[MACE-MPA-0 (machine-learned potential)] Sc2O [I41/amd]: unit cell volume = 189.8 Å³, number of atoms in the cell = 12
[PET-OMat-S (machine-learned potential)] Na6H4IBr [C2/m]: conventional cell volume = 489.2 Å³, number of atoms in the cell = 24
[DFT-LDA] Na2GaAlO4 [I-4]: volume of the unit cell (16 atoms) = 193.5 Å³
[GGA-PBE] orthorhombic MoW2 [Fmmm]: unit cell volume (12 atoms) = 193.0 Å³
[r²SCAN] perovskite-type Rh3YB [Pm-3m]: unit cell volume = 73.06 Å³, number of formula units Z = 1
[rigid-ion Morse (force field)] rhombohedral ZrSc2SrO6 [R32]: unit-cell volume (hexagonal axes) = 382.9 Å³, number of formula units Z = 3
[mBEEF] YCo4Ga [F-43m]: cell volume V = 330.7 Å³, number of atoms in the cell = 24, volume per atom = 13.78 Å³
[GGA-PBEsol] cubic ZnAg3 [Pm-3m]: unit cell volume (4 atoms) = 63.95 Å³